According to HSEsol, Pd8Re (I4/mmm) has a unit-cell volume of 257.2 Å³ and a number of formula units Z of 2.
According to HSE06, ScAsSe (Pnma) has a unit-cell volume (Z = 4) of 234.8 Å³ and a volume per atom of 19.56 Å³.
At the r2SCAN level, K3CuSb2 (C2/c) shows a unit-cell volume (24 atoms) of 891.6 Å³.
At the r2SCAN+rVV10 level, CuO6Sc2Te (P-1) shows a unit-cell volume of 961.6 Å³, a number of formula units Z of 8 and a volume per atom of 12.02 Å³.
At the MS-B86bl level, AlBe4Ir (F-43m) shows a unit-cell volume (24 atoms) of 229.3 Å³ and a volume per atom of 9.554 Å³.
At the r2SCAN+rVV10 level, BrCl4CsSr2 (I4/mcm) shows a unit-cell volume (Z = 4) of 988.5 Å³.
According to PET-OMAD-S+D3(BJ) (machine-learned potential), BrHN2Sr4 (R-3m) has a unit-cell volume (hexagonal axes, 24 atoms) of 492.0 Å³.
According to CHGNet 0.3.0 (machine-learned potential), As2AuK5 (P63/mmc) has a unit-cell volume (16 atoms) of 562.5 Å³.
According to rigid-ion Morse (force field), BaO6SrTi2 (Pmm2) (remark: doubtful) has a unit-cell volume of 124.5 Å³ and a number of atoms in the cell of 10.
According to rSCAN, Al3NP2 (P3m1) has a unit-cell volume of 101.1 Å³ and a number of atoms in the cell of 6.
According to r2SCAN+rVV10, AgTaSe3 (Cmcm) has a unit-cell volume of 420.2 Å³ and a number of atoms in the cell of 20.
According to MACE-MPA-0 (machine-learned potential), Ge7Si6C (R3m) has a unit-cell volume (hexagonal axes) of 860.5 Å³, a number of formula units Z of 3 and a volume per atom of 20.49 Å³.
According to PBE, Li3Mg2Sn (P63/mmc) has a unit-cell volume (Z = 2) of 237.7 Å³.
At the LDA level, delafossite CuInO2 shows a unit-cell volume (hexagonal axes, Z = 3) of 161.4 Å³.
According to PET-OMat-S (machine-learned potential), B6MgSc2 (P6/mmm) has a unit-cell volume (9 atoms) of 89.23 Å³.
At the LDA level, NpAl2 (Fd-3m) shows a unit-cell volume (Z = 8) of 433.6 Å³.